Computed values

Task: estimate the perturbation theory (r2SCAN) result for trigonal CsNaSn2Sb2 [P3m1] (temperature: 600, bands: hse06, carriers: electrons, doping: 19).
Answer: electronic contribution to the dielectric constant as entered in AMSET 11.0

Q: What does perturbation theory (r2SCAN) give for Ag2MgSnSe4 [Pc] (temperature: 300, bands: hse06, carriers: holes, doping: 19)?
A: The electronic contribution to the dielectric constant as entered in AMSET is 6.9.

Task: estimate the perturbation theory (r2SCAN) result for trigonal Cs2PdC2 [P-3m1] (temperature: 600, bands: hse06, carriers: electrons, doping: 19).
Answer: electronic contribution to the dielectric constant as entered in AMSET 4.9

Q: What does perturbation theory (r2SCAN) give for orthorhombic ZnAs?
A: The electronic contribution to the dielectric constant as entered in AMSET is 16.4.